Simulation summary

compound, symmetry, method, result
InAlSeTe, Pm, PBE+D3(BJ), cell volume V 236.1 Å³; number of atoms in the cell 8; volume per atom 29.51 Å³
Co4Al4SiGe, C2/m, r2SCAN, volume of the conventional unit cell (20 atoms) 258.8 Å³
GeSi3, P3m1, PBEsol, volume of the unit cell 164.9 Å³; number of formula units Z 2; volume per atom 20.62 Å³
MnAu3Sn4, P63mc, r2SCAN, cell volume V 370.7 Å³; number of atoms in the cell 16
NaCdP, P63/mmc, r²SCAN+rVV10, cell volume V (Z = 2) 131.4 Å³
Cd3SnS4, P4/mmm, LDA, volume of the conventional unit cell 159.0 Å³; number of formula units Z 1
NbNi5Ga4, P4/mmm, r2SCAN, unit cell volume 123.3 Å³; number of atoms in the cell 10; volume per atom 12.33 Å³
PdPtTe2Se2, P2/m, PBEsol, unit cell volume (Z = 1) 131.6 Å³
Na2Ba2La4O9, R-3m, r2SCAN, "unit cell volume (hexagonal axes, 51 atoms) 874.6 Å³; volume per atom 17.15 Å³"
RuNiCu4, P4/mmm, r²SCAN+rVV10, unit cell volume 69.24 Å³; number of atoms in the cell 6
BaAg3Ga, I4mm, r2SCAN, cell volume 241.1 Å³; number of atoms in the cell 10
bismuth sulfate, R-3, HSE06, unit cell volume (hexagonal axes) 1782 Å³; number of formula units Z 6